crystal & space group & theory & remark & result \\
\hline
Na6Si2O7 & P2/c, No. 13 & r²SCAN & - & unit cell volume (Z = 2) 387.7 Å³ \\
Zn4SSe2Te & Pmm2, No. 25 & PET-MAD-S 1.6 (machine-learned potential) & - & volume of the conventional unit cell 186.2 Å³; number of atoms in the cell 8 \\
Y4N3 & C2/m, No. 12 & r²SCAN & - & volume of the unit cell (Z = 2) 240.5 Å³; volume per atom 17.18 Å³ \\
CsPbInCl6 & P312 & PBEsol & - & conventional cell volume (Z = 1) 323.7 Å³; volume per atom 35.97 Å³ \\
WTi3O8 & C2/m, No. 12 & LDA & doubtful & cell volume 248.9 Å³; number of formula units Z 2; volume per atom 10.37 Å³ \\
MgInAlO4 & R3m, No. 160 & SevenNet-l3i5 (machine-learned potential) & - & cell volume V (hexagonal axes) 242.3 Å³; number of atoms in the cell 21 \\
Mg2Cd3Se3Te2 & R3m, No. 160 & PET-MAD-S 1.6+D3(BJ) (machine-learned potential) & - & unit cell volume (hexagonal axes) 894.4 Å³; number of formula units Z 3 \\
Sc2InGaSe6 & P-6m2 & PBEsol & - & cell volume 252.1 Å³; number of formula units Z 1 \\